Simulation summary

* Zr2BiSb (R3m), -2.25% uniaxial strain parallel to [0001]: PET-MAD-S 1.6 (machine-learned potential) lowest optical phonon at the zone centre (negative if imaginary) 109.5 cm⁻¹
* half-Heusler TiPtGe (F-43m), +0.8% biaxial strain in the (001) plane: PET-OMat-S (machine-learned potential) lowest optical phonon at the zone centre (negative if imaginary) 187.1 cm⁻¹
* Ta3Nb2 (R-3m), cell parameters taken from Ta3Mo2: r²SCAN lowest optical phonon at the zone centre (negative if imaginary) 120.7 cm⁻¹
* Cd4Bi6O13 (Amm2): GGA-PBEsol lowest optical phonon at the zone centre (negative if imaginary) 46.09 cm⁻¹, mean electronic relative permittivity 6.494, long-wavelength refractive index (mean over directions) 2.548
* V2CoNi3 (P4/mmm): PET-OMat-S (machine-learned potential) lowest optical phonon at the zone centre (negative if imaginary) 106.5 cm⁻¹
* K2ThCu2S4 (C2/m), under an applied pressure of 1.5 GPa: PET-OMat-S+D3(BJ) (machine-learned potential) lowest optical phonon at the zone centre (negative if imaginary) 77.85 cm⁻¹
* La2AsO2 (I4/mmm): SevenNet-l3i5 (machine-learned potential) lowest optical phonon at the zone centre (negative if imaginary) 84.05 cm⁻¹
* TlSbCl6 (C2/m): GGA-PBEsol lowest optical phonon at the zone centre (negative if imaginary) 18.63 cm⁻¹, mean electronic relative permittivity 3.392, long-wavelength refractive index (mean over directions) 1.842
* Pt3Au6ZnHg2 (Cmm2), (100) plane strained biaxially by -1%: r²SCAN lowest optical phonon at the zone centre (negative if imaginary) 40.40 cm⁻¹
* Ga4Al2P3As3 (P-4m2), +1.5% uniaxial strain parallel to [100]: GGA-PBEsol lowest optical phonon at the zone centre (negative if imaginary) 57.17 cm⁻¹
* RbK2AgO2 (I4/mmm): GGA-PBEsol lowest optical phonon at the zone centre (negative if imaginary) 58.38 cm⁻¹, mean lattice thermal conductivity at 300 K 1.404 W/(m K), lattice thermal conductivity across the c axis at 300 K 1.247 W/(m K), lattice thermal conductivity along the c axis at 300 K 1.716 W/(m K), mean lattice thermal conductivity at 300 K with a single isotope of each element 1.409 W/(m K), mean electronic relative permittivity 3.506
* Ni2AuSn (Fm-3m): r²SCAN lowest optical phonon at the zone centre (negative if imaginary) 132.5 cm⁻¹
* CaIn2SnO6 (R3), under an applied pressure of 3 GPa: r²SCAN lowest optical phonon at the zone centre (negative if imaginary) 138.0 cm⁻¹
* CaPb2SnTe4 (P2/m), -1.2% uniaxial strain parallel to [001]: GGA-PBEsol lowest optical phonon at the zone centre (negative if imaginary) 25.69 cm⁻¹
* MoP (molybdenum monophosphide) (P-6m2), shear strain of +1.5% between the [0001] and [11-20] directions: PET-MAD-S 1.6 (machine-learned potential) lowest optical phonon at the zone centre (negative if imaginary) 336.2 cm⁻¹
* PtTiCuAl (P4_2/mmc): GGA-PBEsol lowest optical phonon at the zone centre (negative if imaginary) -35.08 cm⁻¹